{"formula": "CsIO₂F₂", "sg": "Pca2₁, no. 29", "xc": "HSEsol", "formation energy per atom [eV atom⁻¹]": -1.48}